First-principles data

Compound	Space group	Theory	Remark	Result
CuMn$_{4}$Rb$_{3}$P$_{4}$	I4/mmm	r2SCAN	-	magnetic moment 0.00 μB per formula unit
Li6CoBi2	P-62m	PBEsol	another spin order may be lower	magnetic moment per formula unit 0.86 μB